Within r2SCAN meta-GGA, Ba6Sr2Cu7CoO24 [Pmm2, #25] is found to have a N_5d(E_F) of Ba in states/(eV·Ba atom) of 0.020, a N_4d(E_F) of Sr in states/(eV·Sr atom) of 0.020, a N_3d(E_F) of Cu in states/(eV·Cu atom) of 0.27, a N_3d(E_F) of Co in states/(eV·Co atom) of 0.22 and a N_2p(E_F) of O in states/(eV·O atom) of 0.47.

bobierrite (Mg3(PO4)2·8H2O) was studied in r2SCAN+rVV10, where its bulk modulus B_0 equals 54 GPa.

Y2Ti4O11 [C2/c] (at 600 K) was studied in r2SCAN meta-GGA, where its κ_L ∥ a (within one 100 nm grain) equals 1.4 W/mK, its phonon thermal conductivity in the b direction inside one 100 nm grain equals 2.0 W/mK and its single-grain lattice thermal conductivity κ_l (c axis, 100 nm grain) equals 1.8 W/mK.

Sc2AlSi2 [Immm, #71] was studied in GGA-PBEsol, where its lowest zone-center optical phonon frequency (negative if imaginary) equals 158.0 cm⁻¹, its electron-phonon coupling strength λ equals 0.314 and its electron MFP at room temperature equals 8.123 nm.

CaCoO3 [C2/c, #15] was studied in r2SCAN+U, where its Co–O nearest-neighbor distance equals 1.78 Å and its Ca–O nearest-neighbor distance equals 2.31 Å.

AgHgCl4 [P21/c, #14] was studied in r2SCAN+rVV10, where its average Ag Bader charge equals 0.84 e, its average Hg Bader charge equals 0.89 e and its average Cl Bader charge equals -0.43 e.

Ba on K's site in KY3F10 [Fm-3m] was studied in r2SCAN with HSE06 band edges, where its no. of unpaired e⁻ (charge +1) equals 0.00, its no. of unpaired e⁻ (charge 0) equals 1 and its no. of unpaired e⁻ (charge -1) equals 0.00.

Within r2SCAN with spin–orbit coupling, Fe2VS3 [P21/m, #11] is found to have an orbital moment μ_L of V for b-axis magnetisation of -0.030 Bohr magnetons and an orbital magnetic moment of vanadium with spins along [1 0 −0.77] of -0.020 Bohr magnetons.

When InGaO3 (β-Ga2O3 type, C2/m) is measured, the band gap is 3.3 eV (approximate). Within GGA-PBEsol, hexagonal InGaO3 is found to have a calculated electronic band gap of 1.51 eV.

Within r2SCAN meta-GGA, Fr2GeB4O9 [C2, #5] is found to have a hole effective mass at 2° from the a* axis of 5.6 m₀.

Within r2SCAN meta-GGA, Cu2Ag [P4/nmm, #129] is found to have a density of states within about 0.2 eV of the Fermi energy of 0.288 states/eV per atom, a Drude ħω_p (rms average over x, y and z) of 8.176 eV, a Drude ħω_p (ab-plane component) of 8.070 eV, a Drude plasma frequency for light polarized along c of 8.383 eV, a directionally averaged resistivity–mean free path product of 8.399 10⁻¹⁶ Ω m² and a basal-plane ρλ of 8.657 10⁻¹⁶ Ω m².

Within r2SCAN meta-GGA, Ca3Zn8Al3 [Immm, #71] is found to have a cell volume per atom of 18.5 Å^3/atom.

The (101) surface of LiIrSn4 [I4/mcm] (ending in Sn over Li and, on the other side, ending in Sn over Ir) was studied in r2SCAN meta-GGA, where its mean surface excess energy per unit area equals 0.87 J m-2 and its isotropic part of the mean tensile surface stress equals 0.9 N/m.

Within r2SCAN meta-GGA, Cd4ZnO5 [I4, #79] is found to have an average Cd Bader charge of 1.25 e, an average Zn Bader charge of 1.31 e and an average O Bader charge of -1.26 e.

Within RPBE, Ni3Sn4 [C2/m] is found to have a C33 of 147 GPa, a C44 of 56.0 GPa and a C66 of 41.7 GPa.

Within r2SCAN+U, Ba3Fe2HfO9 [P-3m1, #164] is found to have a plasma frequency ω_p of 1.30 eV, a v_F,rms of 3.06 ×10⁵ m/s, a ρλ of 98.5 ×10⁻¹⁶ Ω m², a ħω_p,min of 1.23 eV, an ω_p,max of 1.34 eV and a ρ × λ (best axis) of 93.8 ×10⁻¹⁶ Ω m².

Within r2SCAN+rVV10, Sr5LaSe6 [C2/m] is found to have an absorptive part of the interband relative permittivity at 3 eV of 0.09 and an absorptive part of the interband relative permittivity at 5 eV of 5.4.

Conduction electrons in SrZnHf2N4 [Cmcm, #63] was studied in HSE06 with spin–orbit coupling, where its thermopower S with 1e+18 carriers/cm³ at 600 K equals -520 uV/K, its thermopower S with 1e+19 carriers/cm³ at 600 K equals -324 uV/K and its thermopower S with 1e+20 carriers/cm³ at 600 K equals -144 uV/K.

Within r2SCAN meta-GGA, Lu5Co2B6 [R-3m, #166] is found to have a ⟨ε_2^inter⟩ (λ = 800–2500 nm) of 16.6, a volume-normalized absorption cross-section of a small spherical particle in water, averaged over λ = 700–1350 nm of 3.78 μm² per μm³ and a volume-normalized absorption cross-section of a small spherical particle in water, averaged over λ = 400–700 nm of 10.0 μm² per μm³.

Within r2SCAN and HSE06, 6H-perovskite Ba3DyRu2O9 is found to have an ε(0) of 24.3.

A europium-on-magnesium substitution (Eu_Mg) in MgGa2Se2S2 [R-3m, #166] was studied in HSE06 hybrid DFT, where its trap level E_t − E_v (+/0) equals 1.48 eV and its trap depth E_c − E_t (+/0) equals 0.90 eV.

Within r2SCAN with HSE06 band edges, Ca2In on an InAlAs2 (001) substrate (remark: this method failed its lab check) is found to have a Schottky barrier height for electrons of 0.09 eV and a Schottky barrier height for holes of 1.27 eV.

As measured, RbF (Fm-3m) has a longitudinal speed of sound of 3.416 km/s (rock salt, 295 K, Hill average of single-crystal constants, ultrasonic pulse), a transverse speed of sound of 1.82 km/s (rock salt, polycrystal) and a Debye temperature of 228 K. rocksalt rubidium fluoride [Fm-3m, #225] was studied in DFT-LDA, where its P-wave velocity equals 3.77 km/s, its shear wave velocity equals 1.97 km/s and its Debye characteristic temperature equals 232 K.

Within r2SCAN with HSE06 band edges, interstitial oxygen (O_i) in magnesium selenite [Pnma, #62] (in the growth regime where the defect forms most readily) is found to have a defect formation energy of the +2 charge state for E_F at the valence band edge of 3.13 eV, a defect formation energy of the 0 charge state for E_F at the valence band edge of 3.30 eV, a defect formation energy of the -1 charge state for E_F at the valence band edge of 5.53 eV and a defect formation energy of the -2 charge state for E_F at the valence band edge of 9.12 eV.